Calculated properties

α-cobalt / MEAM (force field) / volume of the unit cell (2 atoms) 22.10 Å³
cesium iron oxide (CsFeO$_{2}$) (#33) / r2SCAN+U+rVV10 / volume of the unit cell (Z = 4) 296.5 Å³
Hf$_{2}$Ti$_{2}$Te$_{5}$SSe$_{2}$ (#1) / r2SCAN+D3(BJ) / volume of the unit cell 325.1 Å³ / number of atoms in the cell 12
Zn2KBSe3Cl2 (#155) / DFT-PBEsol / volume of the unit cell (hexagonal axes, Z = 3) 700.7 Å³ / volume per atom 25.95 Å³
PbCd$_{2}$SeTe$_{2}$ (#139) / DFT-PBEsol / volume of the unit cell 328.1 Å³ / number of atoms in the cell 12
intermetallic Ba$_{4}$RuZn (#166) / DFT-r2SCAN / volume of the unit cell (hexagonal axes) 712.4 Å³ / number of formula units Z 3
rubidium sodium lead chloride (RbNaPb$_{2}$Cl$_{6}$) (#123) / MACE-MPA-0 (machine-learned potential) / volume of the unit cell 368.4 Å³ / number of atoms in the cell 10 / volume per atom 36.84 Å³
hafnium vanadium nitride (HfVN$_{2}$) (#123) / DFT-r2SCAN (remark: doubtful) / volume of the unit cell 42.41 Å³ / number of atoms in the cell 4